At the r2SCAN level, Sc2PtGa2 (#127) shows an EFG tensor eigenvalue V_zz for Sc of -2.72 ×10²¹ V/m², an asymmetry parameter of the electric field gradient at Sc of 0.08, a magnitude of e²qQ/h at the Sc site of 14.5 MHz, a Sc NQR frequency ν_NQR (highest line) of 3.10 MHz, an EFG tensor eigenvalue V_zz for Ga of -2.36 ×10²¹ V/m² and an asymmetry parameter of the electric field gradient at Ga of 0.76.

At the r2SCAN level, Zr3Co2Ir (#65) (remark: metallic, and in good metals electrons carry most of the heat) shows a bulk/shear modulus ratio of 2.43, a compressional wave velocity of 5.06 km s⁻¹, a transverse speed of sound of 2.61 km s⁻¹, a mean sound velocity v_m of 2.92 km s⁻¹, a characteristic Debye temperature Θ of 338 K and a theoretical minimum κ_L of 0.86 W m⁻¹ K⁻¹.

At the r2SCAN shifted to the HSE06 gap level, ordered Sr2CuW0.5Mo0.5O6 (#83) shows a threshold energy for direct absorption of 1 per micrometer of 3.52 eV, a theoretical E_onset − E_g of 0.40 eV, a threshold energy for direct absorption of 10 per micrometer of 3.92 eV, a direct optical absorption coefficient α at λ = 589 nm of 0.00 per μm and an ideal solar cell efficiency for a 0.5 μm thick absorber with direct absorption only of 1.5 %.

At the r2SCAN level, VPd9Ga2 (#123) shows a C11 of 224 GPa, a C12 of 156 GPa, a C13 of 153 GPa, a C33 of 212 GPa, a C44 of 86.4 GPa and a C66 of 92.6 GPa.

At the SevenNet-l3i5+D3(BJ) (machine-learned potential) level, ScSbSe3 (P21/m) shows a shear modulus (VRH average) of 14.11 GPa, a Young's modulus (Voigt–Reuss–Hill average) of 37.31 GPa and a Poisson's ratio (Hill) of 0.322.

At the r2SCAN with HSE06 band edges level, CuAl on 3C-SiC(001) (remark: this method failed its lab check) shows an n-type barrier height of 0.48 eV and a p-type barrier height of 1.74 eV.

According to r2SCAN+rVV10, RbPuSnBr6 (P1) has a net magnetization of 0.56 μB per atom.

According to r2SCAN, BaHf(BO3)2 (R-3c) has a shear modulus G of 38 GPa and a Young modulus of 101 GPa.